Computed values

crystal & method & remark & phonon entropy at room temperature [k_B per atom] & E_ZPE [meV per atom] \\
\hline
Fe62Co12Si10B16 metallic glass & DFT (r2SCAN) & a learned potential made the glass & 2.98 & 49.2 \\
amorphous Si28Sr26Al23Zr23 oxide & r2SCAN+rVV10 & a learned potential made the glass & 2.20 & 80.2 \\
amorphous Hf45Mg39Zr16 oxynitride with 7% N & r2SCAN+rVV10 & a learned potential made the glass & 2.29 & 68.8 \\
Zr67Cu28Al5 metallic glass & DFT (r2SCAN) & a learned potential made the glass & 4.56 & 26.4 \\